YScS3 (space group Pnma)
functional: r2SCAN meta-GGA
energy separation between the two highest valence bands: 0.32 eV

2H-CuScO2
functional: r2SCAN meta-GGA
% change in a per 1% change in cell volume: 0.44
Δc/c (%) per 1% ΔV/V: 0.13

Zr3C (space group Immm)
functional: r2SCAN meta-GGA
interband imaginary permittivity ε″ at 0.5 eV: 37
interband imaginary permittivity ε″ at 0.75 eV: 27
interband imaginary permittivity ε″ at 1 eV: 28
interband imaginary permittivity ε″ at 1.25 eV: 25
interband imaginary permittivity ε″ at 1.5 eV: 20
interband imaginary permittivity ε″ at 2 eV: 15

PdAl2 (space group I4/mmm)
functional: r2SCAN meta-GGA
size of the Al NMR quadrupolar coupling C_Q: 5.74 MHz
highest zero-field quadrupole resonance frequency of the Al nuclei: 1.72 MHz

CaMgV2O4 (space group R-3m)
functional: r2SCAN+U
calculated minimum direct band gap: 2.28 eV

Cs3AsO3S (space group P21/m)
functional: HSE06 hybrid DFT
calculated minimum direct band gap: 4.88 eV
calculated band gap with SOC: 4.87 eV

Eu2PI (space group R-3m)
functional: r2SCAN+rVV10
average Eu vibrational frequency ω_av: 87 cm⁻¹
average P vibrational frequency ω_av: 224 cm⁻¹
average I vibrational frequency ω_av: 78 cm⁻¹

Ca2Pt7AlSi3 (space group I-4m2)
functional: r2SCAN meta-GGA
⟨V_Bader⟩(Ca): 12.4 Å³
⟨V_Bader⟩(Pt): 22.6 Å³
⟨V_Bader⟩(Al): 6.1 Å³
⟨V_Bader⟩(Si): 10.9 Å³

Tl2CdSnTe4(100) (space group I-42m), terminated by 2 Te over Tl2CdSn
functional: r2SCAN+rVV10
specific surface energy: 0.32 J/m^2

Sr2PtO3 (space group Immm)
functional: r2SCAN meta-GGA
formation energy per atom: -2.26 eV/atom

CoRh5Ga4 (space group P4/mmm)
functional: r2SCAN meta-GGA
elastic shear modulus: 88.1 GPa
Young's modulus E: 232 GPa
Poisson's ratio ν: 0.32
density ρ: 10.6 g cm⁻³
bulk modulus: 211 GPa
A_U: 0.06

Y4PdAg2Ga (space group R-3m)
functional: r2SCAN meta-GGA
width of the hyperbolic region: 0.00 eV
⟨ε_2^inter⟩ (800–2500 nm): 29